{"compound": "PaOTeI", "space_group": "#160", "method": "DFT-HSE06", "calculated monolayer band gap [eV]": 0.88}
{"compound": "Ni(OH)2", "space_group": "#164", "method": "r2SCAN+U+rVV10", "calculated monolayer band gap [eV]": 2.45}
{"compound": "PbO", "space_group": "P63mc", "method": "DFT-HSE06", "calculated monolayer band gap [eV]": 3.34}
{"compound": "In3SeF7", "space_group": "#156", "method": "DFT-HSE06", "calculated monolayer band gap [eV]": 4.31}